{"compound": "Fm-3m LiF(100) on Ibam SiS2(010)", "method": "r2SCAN+rVV10", "separation work [J/m^2]": 0.196, "shortest distance across the interface [Å]": 3.09, "interface dipole Δ [eV]": 0.168}
{"compound": "Zn(0001) on HfSi2(101) (C49 structure)", "method": "r2SCAN+rVV10", "ideal work of separation (W_sep) [J/m^2]": 1.67, "contact angle θ [degrees]": 0, "interfacial spacing d [Å]": 1.70}
{"compound": "AuBr(001)/Ag3PO4(100) stack", "method": "r2SCAN+rVV10", "separation work [J/m^2]": 0.40, "shortest distance across the interface [Å]": 2.89, "interface dipole Δ [eV]": -0.93}
{"compound": "TiO2(112) [I41/amd]/Bi2GeO5(100) stack", "method": "r2SCAN+rVV10", "separation work [J/m^2]": 1.30, "shortest distance across the interface [Å]": 2.08, "interface dipole Δ [eV]": 0.78}
{"compound": "P6/mmm LaCu2(10-11) on P63/mmc Ru(10-10)", "method": "r2SCAN+rVV10", "separation work [J/m^2]": 3.68, "shortest distance across the interface [Å]": 2.45, "contact potential across the interface [eV]": -1.63}
{"compound": "RhF3(10-14)/MgTe2(110) stack", "method": "r2SCAN+rVV10", "separation work [J/m^2]": 2.68, "shortest distance across the interface [Å]": 1.85, "interface dipole Δ [eV]": 2.17}
{"compound": "Fm-3m BaF2(111) on R3m InSe(0001)", "method": "r2SCAN+rVV10", "separation work [J/m^2]": 0.216, "shortest distance across the interface [Å]": 3.08, "interface dipole Δ [eV]": -0.240}
{"compound": "Fm-3m Cu(100) on P42/n Nb3Si(100)", "method": "r2SCAN+rVV10", "separation work [J/m^2]": 3.41, "shortest distance across the interface [Å]": 2.34, "contact potential across the interface [eV]": 0.948}
{"compound": "InTe(111)/Cu(111) stack", "method": "r2SCAN+rVV10", "separation work [J/m^2]": 1.76, "shortest distance across the interface [Å]": 2.65, "contact potential across the interface [eV]": -0.854}
{"compound": "As2Se3(010)/ScAlN2(110) [wurtzite (10-10)] stack", "method": "r2SCAN+rVV10", "separation work [J/m^2]": 0.79, "shortest distance across the interface [Å]": 1.83, "interface dipole Δ [eV]": 0.80}
{"compound": "CoS2(100)/zinc-blende BN(100) stack", "method": "r2SCAN+rVV10", "remark": "this method failed a lab check: work of separation", "separation work [J/m^2]": 0.88}
{"compound": "PdTe2(0001)/Dy2O3(110) stack", "method": "r2SCAN+rVV10", "remark": "this method failed a lab check: work of separation", "separation work [J/m^2]": 0.58}